DFT results

According to r2SCAN meta-GGA, Zr2BN (space group P4/mmm) has a unit cell volume (4 atoms) of 53.04 Å³. At the DFT (PBE) level, KLiTa2O6 (space group Cmmm) shows a conventional cell volume of 254.2 Å³ and a number of atoms in the cell of 20. According to r2SCAN+U+rVV10, orthorhombic copper(II) metasilicate (CuSiO3) (space group Pmma) has a unit cell volume of 251.0 Å³ and a number of atoms in the cell of 20. According to r2SCAN meta-GGA, trigonal Li13Ni2N4 (space group P3m1) has a conventional cell volume of 251.2 Å³ and a number of atoms in the cell of 19. According to r2SCAN meta-GGA, cubic ZrC7 (space group P-43m) has a conventional cell volume (Z = 1) of 65.36 Å³ and a volume per atom of 8.170 Å³. At the HSE06 hybrid DFT level, 4H-carborundum shows a conventional cell volume (Z = 4) of 82.24 Å³. According to r2SCAN meta-GGA, cubic Zr6Nb2C7 (space group Fm-3m) has a cell volume V of 798.0 Å³ and a number of atoms in the cell of 60. According to DFT (PBE), hexagonal Mn3Ni3BiP2 (space group P-6) has a cell volume V (Z = 1) of 121.6 Å³. According to r2SCAN meta-GGA, hexagonal BaCdSi (space group P63/mmc) has a volume of the unit cell (Z = 2) of 179.3 Å³. At the PET-OMAD-S (machine-learned potential) level, NbP (space group P-6m2) shows a unit cell volume of 31.07 Å³ and a number of formula units Z of 1. According to HSEsol, AcB3C3 (space group Pm-3n) has a unit cell volume (14 atoms) of 120.8 Å³. At the PBE+D3(BJ) level, monoclinic BiSbS3 (space group Cm) shows a unit cell volume of 484.0 Å³ and a number of formula units Z of 4. At the HSE06+D3(BJ) level, monoclinic Ti2Pt2S6TeSe (space group Cm) shows a unit-cell volume of 456.7 Å³ and a number of atoms in the cell of 24. According to PET-MAD-S 1.6+D3(BJ) (machine-learned potential), monoclinic BiSb3Te6 (space group Pm) has a cell volume V (10 atoms) of 334.4 Å³ and a volume per atom of 33.44 Å³. At the PET-OMat-S (machine-learned potential) level, rhombohedral V5Mo2 (space group R-3m) shows a cell volume (hexagonal axes, 21 atoms) of 295.2 Å³. According to r2SCAN meta-GGA, tetragonal cuprous sulfide (Cu2S) (space group P43212) has a conventional cell volume (12 atoms) of 174.5 Å³. According to PBE+D3(BJ), cubic Ga4AsP3 (space group P-43m) has a unit cell volume of 168.3 Å³ and a number of atoms in the cell of 8. According to DFT (PBEsol), tetragonal TaTiSi (space group I4/mmm) has a volume of the conventional unit cell of 183.5 Å³ and a number of atoms in the cell of 12. According to r2SCAN+rVV10, monoclinic La4AsN2Te2 (space group C2/m) has a volume of the conventional unit cell (Z = 2) of 492.1 Å³. According to DFT (PBEsol), monoclinic NbW2CN2 (space group Cm) has a unit cell volume of 123.8 Å³ and a number of formula units Z of 2. According to BLYP, zinc-blende gallium(III) arsenide has a conventional cell volume (8 atoms) of 204.3 Å³. According to r2SCAN+U, monoclinic Al2VO4(PO4) (space group C2) has a unit cell volume of 387.8 Å³, a number of formula units Z of 2 and a volume per atom of 16.16 Å³. At the r2SCAN meta-GGA level, CsCeSiSe4 (space group P212121) shows a volume of the conventional unit cell of 901.0 Å³ and a number of atoms in the cell of 28. According to DFT (PBEsol), LaInOSe2 (space group P4/nmm) has a conventional cell volume of 223.7 Å³ and a number of atoms in the cell of 10.